First-principles data

Formula, Space group, System, Functional, Remark, Result
YRh3C, Pm-3m, holes, HSE06 + spin-orbit coupling, -, Seebeck coefficient at 900 K (doping 1e+18 per cm³) -13 μV/K; Seebeck coefficient at 900 K (doping 1e+19 per cm³) -12 μV/K; Seebeck coefficient at 900 K (doping 1e+20 per cm³) -9 μV/K; Seebeck coefficient at 900 K (doping 1e+21 per cm³) 48 μV/K
V2Pt6B, Fm-3m, -, r2SCAN meta-GGA, -, spin polarisation near the Fermi level 95.61 %; largest spin moment on one atom 2.259 μB
GaBN2, P3m1, -, HSE06 hybrid DFT, -, computed smallest direct gap 4.778 eV; hole mass (harmonic mean over directions) 0.692 m_e
Pb8Ti8O23, Pm, -, r²SCAN+U, -, bulk modulus 63 GPa
tetragonal BaO2(001) on orthorhombic CaZrO3(100), -, -, r²SCAN+rVV10, -, work of separation 0.876 J/m²; shortest distance across 2.22 Å; interface dipole -1.86 eV
WCr10, C2/m, +0.5% biaxial strain in the (010) plane, HSEsol, -, density of states within about 0.4 eV of the Fermi level 0.446 states/eV per atom
Ag2HgSnTeSe3, Cm, holes, r²SCAN + spin-orbit coupling, "The undoped crystal's own electrons and holes change the coefficient by 10 μV/K or more up to 10¹⁹ per cm³ at 300 K, up to 10²⁰ at 600 K and up to 10²⁰ at 900 K, and the second set's often at heavier doping and lower temperature too. Those values, of which some even have their sign reversed, hang on the gap, and on giving electrons and holes the same relaxation time. r2SCAN can close a real gap. HSE06 gives these bands a gap of 0.23 eV", "highest power factor over relaxation time (with a coefficient of at least 100 microvolt per K, 300 K) 6.3 ×10¹⁰ W/(m K² s); highest power factor over relaxation time (with a coefficient of at least 100 microvolt per K, 600 K) 28 ×10¹⁰ W/(m K² s)"
In2VO5, Pna2_1, -, r²SCAN+U shifted to the HSE06 gap, -, refractive index at 589 nm (along a) 2.19; refractive index at 589 nm (along b) 2.22; refractive index at 589 nm (along c) 2.46
1T'-tantalum ditelluride, C2/m, -, r²SCAN+D4, -, exfoliation energy 21.95 meV/Å²
La2H5, I4_1/amd, -, r²SCAN + spin-orbit coupling, "The undoped crystal's own electrons and holes change the coefficient by 10 μV/K or more up to 10²¹ per cm³ at 300 K, up to 10²¹ at 600 K and up to 10²¹ at 900 K, and the second set's often at heavier doping and lower temperature too. Those values, of which some even have their sign reversed, hang on the overlap, and on giving electrons and holes the same relaxation time. r2SCAN can close a real gap. HSE06 gives these bands no gap", undoped carriers of each sign (300 K) 1.2e+21 per cm³; undoped carriers of each sign (600 K) 1.3e+21 per cm³; undoped carriers of each sign (900 K) 1.4e+21 per cm³
PbCdSe2, R3m, -, SCAN, -, hole mass (harmonic mean over directions) 0.701 m_e
AgBi2TaO6, P2_1/c, -, r2SCAN meta-GGA, -, elastic constant (C44) 65.2 GPa; elastic constant (C55) 54.7 GPa; elastic constant (C66) 32.9 GPa; elastic constant (C15) 4.2 GPa; elastic constant (C25) -4.6 GPa; elastic constant (C35) 11.8 GPa
Mg2CuAl, -, "(0001) film, about 13 Å thick (on the ordered crystal's own axes), with Ca for the outermost Mg", HLE17, -, work function 2.68 eV
Sr3FeN3, Cmcm, at 600 K, r2SCAN meta-GGA, -, lattice thermal conductivity (a) 1.8 W/(m K); lattice thermal conductivity (b) 2.0 W/(m K); lattice thermal conductivity (c) 2.4 W/(m K)
RaSc2O4, P21, -, HSE06 hybrid DFT, -, volume 19.0 Å³ per atom
C15H13Cl3N3NdO, P-1, -, HSE06 hybrid DFT, 4f levels left out, computed least direct gap 3.55 eV